DFT results

rutile TaO2 (P42/mnm)
functional: SevenNet-l3i5 (machine-learned potential)
unit cell volume: 72.07 Å³
number of formula units Z: 2

Pt4GeSi (P-6m2, no. 187)
functional: GGA-PBE
unit cell volume: 93.49 Å³
number of formula units Z: 1
volume per atom: 15.58 Å³

CaScAsF2 (P3m1, no. 156)
functional: HSEsol
unit cell volume: 82.65 Å³
number of formula units Z: 1

BaTl2Se2O8 (R-3m, no. 166)
functional: GGA-PBEsol
unit cell volume (hexagonal axes): 652.5 Å³
number of formula units Z: 3

Pb3Os2O8 (P2/m, no. 10)
functional: HSE
unit cell volume: 431.6 Å³
number of formula units Z: 2
volume per atom: 16.60 Å³

Ag2ZnSiS2Te2 (Pm, no. 6)
functional: r²SCAN
unit cell volume: 398.9 Å³
number of atoms in the cell: 16

SrMg11Zn12Se24 (Pm, no. 6)
functional: HSEsol
unit cell volume (Z = 1): 1176 Å³

Cu7P (Fm-3m)
functional: GFN1-xTB (tight binding)
unit cell volume (Z = 4): 437.2 Å³

SnGeAs2 (Cm, no. 8)
functional: MACE-MPA-0+D3(BJ) (machine-learned potential)
unit cell volume: 609.2 Å³
number of formula units Z: 6

PtGaIrTeS2 (P2_1, no. 4)
functional: HSE
unit cell volume (Z = 2): 212.9 Å³

L21 Co2ZnGe
functional: r²SCAN
unit cell volume: 184.3 Å³
number of atoms in the cell: 16

Ho3GaO6 (Cmc21)
functional: r²SCAN
unit cell volume (40 atoms): 520.0 Å³

vacancy-ordered double perovskite Rb2HfBr6
functional: r²SCAN+rVV10
unit cell volume: 1181 Å³
number of atoms in the cell: 36
volume per atom: 32.80 Å³

Hf6VIr5 (Cmmm)
functional: r²SCAN
unit cell volume: 414.2 Å³
number of formula units Z: 2

Li4SiGeO6 (Cm, no. 8)
functional: vdW-DF2
unit cell volume: 264.8 Å³
number of atoms in the cell: 24
volume per atom: 11.03 Å³

CsMoO(P2O7) (P21/c)
functional: r²SCAN+U
unit cell volume: 740.2 Å³
number of atoms in the cell: 48
volume per atom: 15.42 Å³

K2Ba3Pd4O8 (Pm, no. 6)
functional: r²SCAN
unit cell volume: 313.8 Å³
number of atoms in the cell: 17

SrCaMgTeO6 (Cm, no. 8)
functional: r²SCAN+D3(BJ)-ATM
unit cell volume (Z = 2): 239.8 Å³

Zn2Ge (Fm-3m, no. 225)
functional: GGA-PBEsol
unit cell volume (12 atoms): 209.7 Å³

Bi4Te3S3 (Pmn2_1, no. 31)
functional: HSE06+D3(BJ)
unit cell volume: 575.3 Å³
number of atoms in the cell: 20

Zr3Pd5AuAl3 (Imm2)
functional: GGA-PBEsol
unit cell volume: 396.6 Å³
number of formula units Z: 2

SVAP (P6_3/m, no. 176)
functional: r²SCAN
unit cell volume (Z = 2): 644.7 Å³

PbTiN2 (R-3m, no. 166)
functional: PET-OMat-S (machine-learned potential)
unit cell volume (hexagonal axes, Z = 3): 159.4 Å³

LaCo2Ga (Pmma)
functional: GGA-PBEsol
unit cell volume: 135.3 Å³
number of formula units Z: 2

Y2Co2In (Immm, no. 71)
functional: GGA-PBEsol
unit cell volume: 190.5 Å³
number of atoms in the cell: 10

VNbN2 (P3m1, no. 156)
functional: GGA-PBE
unit cell volume: 47.89 Å³
number of atoms in the cell: 4

Nb3Ir (Pm-3n, no. 223)
functional: GGA-PBEsol
unit cell volume (8 atoms): 133.7 Å³

titanium monoxide (P-62m, no. 189)
functional: HISS
unit cell volume (Z = 3): 60.05 Å³

VCrIr3Mn3 (P-6m2, no. 187)
functional: GGA-PBEsol
unit cell volume: 98.12 Å³
number of formula units Z: 1
volume per atom: 12.26 Å³

Ag4InSn2Sb (I4/mmm)
functional: PET-OMat-S (machine-learned potential)
unit cell volume (Z = 2): 395.7 Å³
volume per atom: 24.73 Å³

CsC (P-62m, no. 189)
functional: r²SCAN
unit cell volume: 383.1 Å³
number of formula units Z: 6

ZrGeO4 (I-4m2)
functional: r²SCAN
unit cell volume: 149.7 Å³
number of formula units Z: 2